DFT results

Calculations on Li4MoO5 (Cc) with r2SCAN+rVV10 yield a calculated density of 3.92 g/cm^3, a formation energy ΔE_cp relative to the most competing phases of 13 meV per atom and a cohesive energy (E_coh) of 4.98 eV per atom. With r2SCAN+U, we obtain for tetragonal FeO2 (I-4, No. 82) a calculated density of 2.85 g/cm^3, a formation energy ΔE_cp relative to the most competing phases of 482 meV per atom and a Fermi-level density of states of 0.41 per eV per atom.